DFT results

We ran PET-MAD-S 1.6 (machine-learned potential) on GeSi5Ta3 (space group C2) and found that its K0 is 163 GPa.
When Cs2O13V5 (space group I4mm) is calculated with DFT (r2SCAN), the K0 is 19 GPa.
We ran r2SCAN+rVV10 on NaOH·H2O (space group Pbca) and found that its K0 is 30 GPa.
We ran r2SCAN+U on BaCo3H2O10V2 (space group R-3m) and found that its K0 is 97 GPa.
We ran DFT (r2SCAN) on AuHfPt (space group P4/nmm) and found that its K0 is 187 GPa.
We ran r2SCAN+rVV10 on Se6Sn5 (space group C2/m) and found that its K0 is 45 GPa.
We ran r2SCAN+U on nickel phosphate (space group Cmce) and found that its K0 is 169 GPa.
When GeP4SnZn2 (space group I-4) is calculated with DFT (r2SCAN), the K0 is 79 GPa.